Computed values

Crystal & Space group & Method & Averaged hole mass from the r2SCAN meta-GGA [m_e] & m*$_{DOS}$,e [m_e] & Smallest principal value of the conduction-band effective mass tensor [m_e] & Effective electron mass m$_n$* in the direction of largest mass [m_e] & Interband spacing to the next-higher band at the electron band edge [eV] & Valence-band DOS effective mass [m_e] \\
\hline
B2 RbH & - & a calculation of effective masses (r2SCAN on HSE06's structure, without spin-orbit coupling) & 0.60 & 0.90 & 0.42 & 0.42 & 2.96 & 0.57 \\
Ba2 Hg1 O6 W1 & Fm$\bar{3}$m, No. 225 & a calculation of effective masses (r2SCAN on HSE06's structure, without spin-orbit coupling) & 0.64 & 0.75 & 0.37 & 0.37 & 0.41 & 7.60 \\
Be2 Se3 Zn1 & Imm2, No. 44 & a calculation of effective masses (r2SCAN on HSE06's structure, without spin-orbit coupling) & 0.52 & 0.47 & 0.26 & 0.81 & 1.15 & 0.94 \\
Ge1 O3 Pb1 & R$\bar{3}$, No. 148 & a calculation of effective masses (r2SCAN on HSE06's structure, without spin-orbit coupling) & 1.09 & 2.61 & 0.83 & 0.86 & 1.00 & 1.21 \\
Cs2AgSbCl6 double perovskite & Fm-3m & a calculation of effective masses (r2SCAN on HSE06+D3's structure, without spin-orbit coupling) & 0.43 & 0.91 & 0.37 & 0.37 & 2.16 & 1.16 \\